Simulation summary

- Al4 Fe1 Zr1 (space group #123): PET-OMat, by thermodynamic integration melting point by a universal potential 1292 K, heat of fusion by a universal potential 108.0 kJ/mol, change of volume on melting by a universal potential 6.4 %
- Cu1 Ge1 Tb1 (space group #186): PET-OMat, by thermodynamic integration melting point by a universal potential 1676 K, heat of fusion by a universal potential 97.2 kJ/mol, change of volume on melting by a universal potential 8.6 %
- La3 Ni3 Zn1 (space group #63): PET-OMat, by thermodynamic integration melting point by a universal potential 715 K, heat of fusion by a universal potential 56.0 kJ/mol, change of volume on melting by a universal potential 4.2 %
- C2 Hf2 N1 Ta1 (space group #164): PET-MAD, by thermodynamic integration melting point by a universal potential 3432 K, heat of fusion by a universal potential 464.4 kJ/mol, change of volume on melting by a universal potential 17.2 %
- epsilon-Ag3Sn (space group Pmmn): PET-MAD, by thermodynamic integration melting point by a universal potential 643 K, heat of fusion by a universal potential 29.2 kJ/mol, change of volume on melting by a universal potential 4.9 %; vs experiment: melting point 480 °C (ε, incongruent)
- Ge2 La3 Ni2 (space group #57): PET-OMat, by thermodynamic integration melting point by a universal potential 979 K, heat of fusion by a universal potential 66.5 kJ/mol, change of volume on melting by a universal potential 6.1 %
- Co3 Si5 Zr2 (space group #72): PET-OMat, by thermodynamic integration melting point by a universal potential 1669 K, heat of fusion by a universal potential 285 kJ/mol, change of volume on melting by a universal potential 5.8 %
- Zr5GaSb3 (space group P63/mcm): PET-MAD, by thermodynamic integration melting point by a universal potential 2076 K, heat of fusion by a universal potential 319.5 kJ/mol, change of volume on melting by a universal potential 10.6 %
- Ba2 Nd1 O6 Ru1 (space group #12): PET-OMat, by thermodynamic integration melting point by a universal potential 1429 K, heat of fusion by a universal potential 183 kJ/mol, change of volume on melting by a universal potential 33.3 %
- magnesium silicide (Mg2Si) (space group #62): PET-MAD, by thermodynamic integration melting point by a universal potential 1172 K, heat of fusion by a universal potential 56.1 kJ/mol, change of volume on melting by a universal potential 7.3 %; vs experiment: Mg2Si (antifluorite, Fm-3m): melting point 1085 °C
- ZrFeAl (space group Amm2): PET-OMat, by thermodynamic integration melting point by a universal potential 1310 K, heat of fusion by a universal potential 57.9 kJ/mol, change of volume on melting by a universal potential 4.2 %